Computed values

| crystal | method | remark | result |
|---|---|---|---|
| P6/mmm NbB2 (10-11)/Fm-3m Rb2Te (110) stack | r2SCAN+rVV10 | this method failed a lab check: work of separation | work of separation 0.74 J/m² |
| Pm-3m NbRh3(110) on Im-3m W(110) | r2SCAN+rVV10 | - | work of separation 5.17 J/m²; shortest distance across 2.50 Å; contact potential -0.654 eV |
| P4_2/nmc ZrO2 (100)/F-43m SiC (110) stack | r2SCAN+rVV10 | - | work of separation 2.33 J/m²; shortest distance across 1.71 Å; interface dipole -3.17 eV |
| P6_3/mmc WB2 (0001)/P6_3/mmc Mg (0001) stack | r2SCAN+rVV10 | - | work of separation 2.78 J/m²; shortest distance across 2.78 Å; contact potential 1.03 eV |
| Fm-3m CaS (100)/Pm-3m CsPbCl3 (100) stack | r2SCAN+rVV10 | - | work of separation 0.671 J/m²; shortest distance across 2.83 Å; interface dipole -0.267 eV |
| F-43m BAs (110)/Pnma LaLuO3 (001) stack, lattice match 2 | r2SCAN+rVV10 | - | work of separation 1.91 J/m²; shortest distance across 1.44 Å; interface dipole 2.92 eV |
| P-3m1 CaMg2As2 (0001)/P-3m1 ZrSe2 (0001) stack | r2SCAN+rVV10 | - | work of separation 0.503 J/m²; shortest distance across 2.80 Å; interface dipole -1.26 eV |
| I4_1/amd HfSiO4 (101)/Pa-3 ZnSe2 (110) stack | r2SCAN+rVV10 | - | work of separation 0.573 J/m²; shortest distance across 2.83 Å; interface dipole 0.801 eV |
| C2/m CuAl (001)/R-3m Bi2Te3 (0001) stack | r2SCAN+rVV10 | this method failed a lab check: work of separation | work of separation 0.981 J/m² |
| Pm-3m SrZrO3 (100)/I-42m Ag2BaGeS4 (001) stack | r2SCAN+rVV10 | - | work of separation 0.76 J/m²; shortest distance across 2.39 Å; interface dipole -1.71 eV |
| P4_12_12 Ti5Si4 (001)/P2_13 RuGe (100) stack | r2SCAN+rVV10 | this method failed a lab check: work of separation | work of separation 3.97 J/m² |
| Fm-3m CaO (100)/Pmn2_1 Cu2MgSiSe4 (110) stack | r2SCAN+rVV10 | - | work of separation 0.569 J/m²; shortest distance across 1.95 Å; interface dipole -1.69 eV |
| P6_3/mmc Tm (0001)/P-3m1 Pd3P2S8 (0001) stack | r2SCAN+rVV10 | this method failed a lab check: work of separation | work of separation 1.31 J/m² |
| P-3m1 MgAl2C2 (0001)/F-43m InAs (110) stack | r2SCAN+rVV10 | - | work of separation 0.72 J/m²; shortest distance across 2.41 Å; interface dipole -0.80 eV |
| Fm-3m RbI(100) on Pm-3m RbAu(110), fit 2 | r2SCAN+rVV10 | - | work of separation 0.247 J/m²; shortest distance across 3.45 Å; interface dipole 0.274 eV |
| P21/c Bi2O3(010) on R-3m Bi2GeTe4(0001), fit 2 | r2SCAN+rVV10 | - | work of separation 0.240 J/m²; shortest distance across 3.11 Å; interface dipole -0.216 eV |